DFT results

We ran MACE-MPA-0 (machine-learned potential) on Sr2HfPbO6 (Amm2) and found that its volume of the conventional unit cell is 301.0 Å³, its number of formula units Z is 2 and its volume per atom is 15.05 Å³.

We ran r²SCAN on tetragonal LaPd8Al4 (No. 139) and found that its volume of the conventional unit cell (26 atoms) is 417.6 Å³.